First-principles data

compound, symmetry, theory, remark, energy of mixing from HgSnAs2 and HgSnBi2 in the I-42d structure [meV/atom]
Bi3Sn2Hg2As, C2, HSE06 hybrid DFT, doubtful: it includes the strain energy of another functional's geometry, 7.099